NaZnBi (P63mc) | G₀W₀@HSE06 with spin-orbit coupling | signed inversion gap at the G0W0 level (negative when bands are inverted) -0.41 eV | class margin from G₀W₀ quasiparticle energies 0.41 eV | lasting inversion energy from one-shot GW -0.41 eV